Computed values

## Y4Sb3 (I-43d), (211) surface, ending in Y over Y and Sb
r²SCAN+rVV10 results
WF: 2.79 eV

## (110) tetragonal AlCu2Ag surface (P4mm), 10.9 Å slab
PBEsol results
WF: 4.71 eV

## (10-10) hexagonal MoVTi2C4 surface (P6_3/mmc)
r2SCAN results
WF: 3.89 eV

## (011) orthorhombic Zn6Ni6Ce surface (Immm), ISPIN = 1
r2SCAN results
WF: 4.47 eV